LaAsSe (No. 62) was studied in r2SCAN+rVV10, where its cell volume V equals 305.6 Å³ and its number of atoms in the cell equals 12.

LaRuSbO6 (No. 149) was studied in DFT (PBEsol), where its conventional cell volume (9 atoms) equals 123.5 Å³.

NaBe4P3 (No. 166) was studied in MS1, where its volume of the conventional unit cell (hexagonal axes) equals 346.0 Å³ and its number of atoms in the cell equals 24.

Within r2SCAN meta-GGA, ordered Sc0.25In0.5Al0.25N (No. 12) is found to have a volume of the unit cell of 180.1 Å³ and a number of atoms in the cell of 16.

Si2Te3S (C2) was studied in DFT (PBEsol), where its volume of the conventional unit cell equals 357.7 Å³ and its number of atoms in the cell equals 12.

Within r2SCAN meta-GGA, Ba2Mn3CuAs3Te (No. 129) is found to have a cell volume (20 atoms) of 483.8 Å³.

Within r2SCAN meta-GGA, Na3Mn2NpS6 (C2/m) is found to have a conventional cell volume (Z = 2) of 489.4 Å³.

Within DFT (PBE), TaV (No. 65) is found to have a cell volume V of 64.30 Å³, a number of atoms in the cell of 4 and a volume per atom of 16.07 Å³.

Within r2SCAN+U, K2U3WO12 (P-1) is found to have a volume of the unit cell (Z = 1) of 336.2 Å³ and a volume per atom of 18.68 Å³.

Within r2SCANh, zircon-type LuCrO4 is found to have a unit cell volume (24 atoms) of 301.2 Å³.

Within SevenNet-0 (machine-learned potential), HfNbInC (No. 164) is found to have a unit-cell volume of 136.3 Å³ and a number of formula units Z of 2.

Lu4ZrSn3O14 (No. 166) was studied in MACE-MPA-0 (machine-learned potential), where its volume of the conventional unit cell (hexagonal axes, 66 atoms) equals 836.1 Å³.

GeSb4Se4 (No. 166) was studied in r2SCAN+rVV10, where its volume of the conventional unit cell (hexagonal axes, Z = 3) equals 757.9 Å³.

TiZn2Si (No. 12) was studied in DFT (PBEsol), where its volume of the unit cell (8 atoms) equals 110.3 Å³ and its volume per atom equals 13.79 Å³.

LiMgPdSn-type VCoRuSi was studied in r2SCAN meta-GGA, where its conventional cell volume (16 atoms) equals 194.9 Å³ and its volume per atom equals 12.18 Å³.

PdPt2Bi2 (No. 166) was studied in PET-OMat-S (machine-learned potential), where its conventional cell volume (hexagonal axes) equals 328.7 Å³ and its number of atoms in the cell equals 15.

In4Ga3AlP8 (No. 115) was studied in PET-OMat-S (machine-learned potential), where its volume of the unit cell equals 376.4 Å³ and its number of formula units Z equals 1.

Within r2SCAN meta-GGA, CaMgAuIn (C2/m) is found to have a unit cell volume of 380.5 Å³ and a number of atoms in the cell of 16.

Within DFT (PBEsol), AgAl3As2Se2 (No. 115) is found to have a unit cell volume (Z = 1) of 188.4 Å³ and a volume per atom of 23.55 Å³.

SrPtPdZn (No. 160) was studied in DFT (PBEsol), where its unit cell volume (hexagonal axes, Z = 3) equals 255.6 Å³.

Within rev-vdW-DF2, 2H-MoTe2 is found to have a volume of the conventional unit cell (6 atoms) of 153.8 Å³.

YPt5As (No. 123) was studied in DFT (PBEsol), where its unit-cell volume (7 atoms) equals 116.8 Å³.

PbCl4 (No. 15) was studied in r2SCAN+rVV10, where its unit cell volume (Z = 4) equals 589.6 Å³ and its volume per atom equals 29.48 Å³.

HfSeS (P3m1) was studied in r2SCAN+rVV10, where its conventional cell volume (3 atoms) equals 71.37 Å³ and its volume per atom equals 23.79 Å³.